* 4H-silicon carbide in P6<sub>3</sub>mc, Sc<sub>Si</sub>-O<sub>i</sub> complex: HSE06 binding energy E<sub>b</sub> ((Sc<sub>Si</sub>-O<sub>i</sub>)<sup>•</sup> formed from Sc<sub>Si</sub><sup>×</sup> + O<sub>i</sub><sup>•</sup>, positive = bound) 1.45 eV, binding energy E<sub>b</sub> ((Sc<sub>Si</sub>-O<sub>i</sub>)<sup>×</sup> formed from Sc<sub>Si</sub><sup>×</sup> + O<sub>i</sub><sup>×</sup>, positive = bound) 1.57 eV, binding energy E<sub>b</sub> ((Sc<sub>Si</sub>-O<sub>i</sub>)′ formed from Sc<sub>Si</sub>′ + O<sub>i</sub><sup>×</sup>, positive = bound) 0.88 eV, binding energy E<sub>b</sub> ((Sc<sub>Si</sub>-O<sub>i</sub>)′′′ formed from Sc<sub>Si</sub>′ + O<sub>i</sub>′′, positive = bound) 0.10 eV
* β-silicon nitride, Al<sub>Si</sub>-Si<sub>N</sub> complex: HSE06 binding energy E<sub>b</sub> (E<sub>F</sub> at midgap, positive = bound) -0.04 eV, binding energy E<sub>b</sub> (E<sub>F</sub> at the CBM, positive = bound) -1.01 eV, binding energy E<sub>b</sub> (neutral defects, positive = bound) 3.04 eV
* InGaZnO<sub>4</sub> (IGZO) in P2/m, N<sub>O</sub>-F<sub>i</sub> complex, an ordered alloy: HSE06 (remark: N_O–F_i can rearrange into a lower defect; F_i can rearrange into a lower defect) binding energy E<sub>b</sub> ((N<sub>O</sub>-F<sub>i</sub>)′ formed from N<sub>O</sub><sup>×</sup> + F<sub>i</sub>′, positive = bound) -0.05 eV, binding energy E<sub>b</sub> ((N<sub>O</sub>-F<sub>i</sub>)′′ formed from N<sub>O</sub>′ + F<sub>i</sub>′, positive = bound) -0.43 eV
* zinc-blende gallium(III) phosphide in F-43m, S<sub>P</sub>-Zn<sub>Ga</sub> complex: HSE06 binding energy E<sub>b</sub> (E<sub>F</sub> at the VBM, positive = bound) 0.63 eV, binding energy E<sub>b</sub> (E<sub>F</sub> at midgap, positive = bound) 0.63 eV, binding energy E<sub>b</sub> (E<sub>F</sub> at the CBM, positive = bound) 0.63 eV, binding energy E<sub>b</sub> (neutral defects, positive = bound) 2.87 eV
* c-boron nitride, Mg<sub>B</sub>-V<sub>B</sub> complex: r2SCAN (remark: Mg_B–v_B(0) can rearrange into a lower defect; Mg_B–v_B can rearrange into a lower defect) binding energy E<sub>b</sub> ((Mg<sub>B</sub>-V<sub>B</sub>)<sup>×</sup> formed from Mg<sub>B</sub><sup>×</sup> + V<sub>B</sub><sup>×</sup>, positive = bound) 0.73 eV
* α-quartz germania in P3<sub>1</sub>21, Y<sub>Ge</sub>-H<sub>i</sub> complex: HSE06 (remark: Y_Ge can rearrange into a lower defect) binding energy E<sub>b</sub> (E<sub>F</sub> at midgap, positive = bound) 1.55 eV, binding energy E<sub>b</sub> (neutral defects, positive = bound) 4.95 eV
* ordered Hf<sub>0.5</sub>Zr<sub>0.5</sub>O<sub>2</sub> in Pc, Ga<sub>Hf</sub>-Si<sub>Hf</sub> complex, an ordered alloy: HSE06 (remark: the host may rearrange around Ga_Hf–Si_Hf(+2); the host may rearrange around Ga_Hf(+1)) binding energy E<sub>b</sub> ((Ga<sub>Hf</sub>-Si<sub>Hf</sub>)<sup>••</sup> formed from Ga<sub>Hf</sub><sup>•</sup> + Si<sub>Hf</sub><sup>•</sup>, positive = bound) 0.42 eV
* alpha-Al2O3 in R-3c, C on O's site next to interstitial Cu: PBE0 (remark: C_O–Cu_i(+5) can rearrange into a lower defect; C_O–Cu_i(+5) may not be converged; the host may rearrange around C_O–Cu_i(+5); a level of C_O–Cu_i may be missing) binding energy E<sub>b</sub> ((C<sub>O</sub>-Cu<sub>i</sub>)<sup>•••••</sup> formed from C<sub>O</sub><sup>•••</sup> + Cu<sub>i</sub><sup>••</sup>, positive = bound) -0.88 eV